Simulation summary

* tungsten disulfide (WS2) (P-6m2), W-on-S antisite (W_S), Wyckoff site 2h, x = 1/3, y = 2/3, z = 0.08, optimal growth conditions for forming this defect: r2SCAN+rVV10 with HSE06 band edges E_form at the VBM (q = +1) 4.23 eV, E_form at the VBM (q = 0) 5.03 eV, E_form at the VBM (q = -1) 6.80 eV
* Ba5Bi2O10 (Cc), H at an interstitial site (H_i), reservoirs: phases into which the host would decompose: r2SCAN with HSE06 band edges (remark: further charges may be stable) E_form at the VBM (q = +1) -1.75 eV, E_form at the VBM (q = -1) 2.42 eV
* La4Zr3O12 (P1), interstitial O, in the growth that favours it most: r2SCAN with HSE06 band edges (remark: further charges may be stable) E_form at the VBM (q = 0) 1.68 eV, E_form at the VBM (q = -2) 4.54 eV
* ZrRhSb (F-43m), Se on Sb's site, in the growth that favours it most: r2SCAN with HSE06 band edges (remark: further charges may be stable) E_form at the VBM (q = +1) 0.18 eV, E_form at the VBM (q = 0) 1.68 eV